Computed values

tetragonal Cd2SnSiP4 (space group I-4), positive charge carriers (holes) by r²SCAN with spin–orbit coupling => highest power factor over relaxation time (300 K) 20 ×10¹⁰ W/(m K² s), highest power factor over relaxation time (600 K) 54 ×10¹⁰ W/(m K² s), highest power factor over relaxation time (900 K) 77 ×10¹⁰ W/(m K² s)
cubic LiInRh4O8 (space group F-43m), n-type conduction by r²SCAN with spin–orbit coupling (remark: The undoped crystal's own electrons and holes change the coefficient by 10 μV/K or more up to 10¹⁸ per cm³ at 900 K, and the second set's often at heavier doping and lower temperature too. Those values hang on the gap, and on giving electrons and holes the same relaxation time. r2SCAN usually makes a gap too narrow. HSE06 gives these bands a gap of 2.36 eV) => highest power factor over relaxation time (300 K) 8.9 ×10¹⁰ W/(m K² s), highest power factor over relaxation time (600 K) 24 ×10¹⁰ W/(m K² s), highest power factor over relaxation time (900 K) 40 ×10¹⁰ W/(m K² s)
hexagonal calcium sulfate (CaSO4) (space group P6222), n-type conduction by HSE06 with spin–orbit coupling => highest power factor over relaxation time (300 K) 3.3 ×10¹⁰ W/(m K² s), highest power factor over relaxation time (600 K) 9.0 ×10¹⁰ W/(m K² s), highest power factor over relaxation time (900 K) 16 ×10¹⁰ W/(m K² s)
CsCu2Cl3 (space group Cmcm), electrons by r²SCAN with spin–orbit coupling => highest power factor over relaxation time (300 K) 2.6 ×10¹⁰ W/(m K² s), highest power factor over relaxation time (600 K) 7.1 ×10¹⁰ W/(m K² s), highest power factor over relaxation time (900 K) 12 ×10¹⁰ W/(m K² s)
rhombohedral MgCd4Se5 (space group R3m), n-type conduction by r²SCAN with spin–orbit coupling => highest power factor over relaxation time (300 K) 1.4 ×10¹⁰ W/(m K² s), highest power factor over relaxation time (600 K) 3.8 ×10¹⁰ W/(m K² s), highest power factor over relaxation time (900 K) 6.5 ×10¹⁰ W/(m K² s)
tetragonal K3SiF7 (space group P4/mbm), n-type conduction by HSE06 with spin–orbit coupling => highest power factor over relaxation time (300 K) 3.1 ×10¹⁰ W/(m K² s), highest power factor over relaxation time (600 K) 8.6 ×10¹⁰ W/(m K² s), highest power factor over relaxation time (900 K) 16 ×10¹⁰ W/(m K² s)
trigonal CaSiTeO6 (space group P312), n-type conduction by r²SCAN with spin–orbit coupling => highest power factor over relaxation time (300 K) 3.2 ×10¹⁰ W/(m K² s), highest power factor over relaxation time (600 K) 8.5 ×10¹⁰ W/(m K² s), highest power factor over relaxation time (900 K) 14 ×10¹⁰ W/(m K² s)
orthorhombic BaTiOF4 (space group Pbcm), n-type conduction by r²SCAN with spin–orbit coupling (remark: The electrons are so heavy that they may hop rather than move in bands, which the calculation assumes) => highest power factor over relaxation time (300 K) 12 ×10¹⁰ W/(m K² s), highest power factor over relaxation time (600 K) 12 ×10¹⁰ W/(m K² s), highest power factor over relaxation time (900 K) 10 ×10¹⁰ W/(m K² s)
monoclinic BaSc2Si3O10 (space group P21/m), n-type conduction by r²SCAN with spin–orbit coupling (remark: The electrons are so heavy that they may hop rather than move in bands, which the calculation assumes) => highest power factor over relaxation time (300 K) 6.7 ×10¹⁰ W/(m K² s), highest power factor over relaxation time (600 K) 6.5 ×10¹⁰ W/(m K² s)
orthorhombic GaNb3O9 (space group Pmc21), positive charge carriers (holes) by r²SCAN with spin–orbit coupling => highest power factor over relaxation time (300 K) 14 ×10¹⁰ W/(m K² s), highest power factor over relaxation time (600 K) 20 ×10¹⁰ W/(m K² s), highest power factor over relaxation time (900 K) 23 ×10¹⁰ W/(m K² s)
orthorhombic TiNiGe (space group Pnma), positive charge carriers (holes) by r²SCAN with spin–orbit coupling (remark: The undoped crystal's own electrons and holes change the coefficient by 10 μV/K or more up to 10²¹ per cm³ at 300 K, up to 10²¹ at 600 K and up to 10²¹ at 900 K, and the second set's often at heavier doping and lower temperature too. Those values, of which some even have their sign reversed, hang on the overlap, and on giving electrons and holes the same relaxation time. HSE06 gives these bands no gap) => highest power factor over relaxation time (300 K) 5.7 ×10¹⁰ W/(m K² s), highest power factor over relaxation time (600 K) 3.3 ×10¹⁰ W/(m K² s), highest power factor over relaxation time (900 K) 0.30 ×10¹⁰ W/(m K² s)
tetragonal BaSrAg2Se2F2 (space group P4mm), n-type conduction by r²SCAN with spin–orbit coupling => highest power factor over relaxation time (300 K) 2.3 ×10¹⁰ W/(m K² s), highest power factor over relaxation time (600 K) 6.1 ×10¹⁰ W/(m K² s), highest power factor over relaxation time (900 K) 10 ×10¹⁰ W/(m K² s)
tetragonal AgAlGeS4 (space group I-4), positive charge carriers (holes) by HSE06 with spin–orbit coupling => highest power factor over relaxation time (300 K) 19 ×10¹⁰ W/(m K² s), highest power factor over relaxation time (600 K) 34 ×10¹⁰ W/(m K² s), highest power factor over relaxation time (900 K) 37 ×10¹⁰ W/(m K² s)
half-Heusler ScPtSb (space group F-43m), electrons by HSE06 with spin–orbit coupling => highest power factor over relaxation time (300 K) 20 ×10¹⁰ W/(m K² s), highest power factor over relaxation time (600 K) 55 ×10¹⁰ W/(m K² s), highest power factor over relaxation time (900 K) 94 ×10¹⁰ W/(m K² s)
rhombohedral zinc cyanamide (ZnCN2) (space group R-3m), n-type conduction by HSE06 with spin–orbit coupling => highest power factor over relaxation time (300 K) 11 ×10¹⁰ W/(m K² s), highest power factor over relaxation time (600 K) 30 ×10¹⁰ W/(m K² s), highest power factor over relaxation time (900 K) 55 ×10¹⁰ W/(m K² s)
Ba2SeS (space group R-3m), holes by r²SCAN with spin–orbit coupling => highest power factor over relaxation time (300 K) 23 ×10¹⁰ W/(m K² s), highest power factor over relaxation time (600 K) 53 ×10¹⁰ W/(m K² s), highest power factor over relaxation time (900 K) 71 ×10¹⁰ W/(m K² s)
orthorhombic MgB2C2 (space group Cmce), positive charge carriers (holes) by HSE06 with spin–orbit coupling => highest power factor over relaxation time (300 K) 37 ×10¹⁰ W/(m K² s), highest power factor over relaxation time (600 K) 71 ×10¹⁰ W/(m K² s), highest power factor over relaxation time (900 K) 110 ×10¹⁰ W/(m K² s)
B20 PdGa, positive charge carriers (holes) by HSE06 with spin–orbit coupling => highest power factor over relaxation time (300 K) 4.6 ×10¹⁰ W/(m K² s), highest power factor over relaxation time (600 K) 16 ×10¹⁰ W/(m K² s), highest power factor over relaxation time (900 K) 28 ×10¹⁰ W/(m K² s)
monoclinic CuGaOS (space group P21/c), positive charge carriers (holes) by r²SCAN with spin–orbit coupling (remark: The undoped crystal's own electrons and holes change the coefficient by 10 μV/K or more up to 10¹⁹ per cm³ at 600 K and up to 10²⁰ at 900 K, and the second set's often at heavier doping and lower temperature too. Those values, of which some even have their sign reversed, hang on the gap, and on giving electrons and holes the same relaxation time. r2SCAN usually makes a gap too narrow. HSE06 gives these bands a gap of 1.33 eV) => highest power factor over relaxation time (300 K) 22 ×10¹⁰ W/(m K² s), highest power factor over relaxation time (600 K) 42 ×10¹⁰ W/(m K² s), highest power factor over relaxation time (900 K) 52 ×10¹⁰ W/(m K² s)
orthorhombic lead selenide (PbSe) (space group Cmcm), positive charge carriers (holes) by HSE06 with spin–orbit coupling => highest power factor over relaxation time (with a coefficient of at least 100 microvolt per K, 600 K) 47 ×10¹⁰ W/(m K² s)
langasite-type BNGS, positive charge carriers (holes) by r²SCAN with spin–orbit coupling (remark: The holes are so heavy that they may hop rather than move in bands, which the calculation assumes) => highest power factor over relaxation time (300 K) 7.0 ×10¹⁰ W/(m K² s), highest power factor over relaxation time (600 K) 7.3 ×10¹⁰ W/(m K² s), highest power factor over relaxation time (900 K) 7.2 ×10¹⁰ W/(m K² s)
hexagonal Sr4Zn3F14 (space group P-62m), n-type conduction by r²SCAN with spin–orbit coupling => highest power factor over relaxation time (300 K) 3.1 ×10¹⁰ W/(m K² s), highest power factor over relaxation time (600 K) 8.6 ×10¹⁰ W/(m K² s), highest power factor over relaxation time (900 K) 15 ×10¹⁰ W/(m K² s)
trigonal ScInSnF6 (space group P3m1), positive charge carriers (holes) by r²SCAN with spin–orbit coupling (remark: The holes are so heavy that they may hop rather than move in bands, which the calculation assumes) => highest power factor over relaxation time (300 K) 9.7 ×10¹⁰ W/(m K² s), highest power factor over relaxation time (600 K) 12 ×10¹⁰ W/(m K² s), highest power factor over relaxation time (900 K) 11 ×10¹⁰ W/(m K² s)
Sr3Al2As4 (space group C2/c), electrons by HSE06 with spin–orbit coupling => highest power factor over relaxation time (with a coefficient of at least 100 microvolt per K, 300 K) 9.0 ×10¹⁰ W/(m K² s)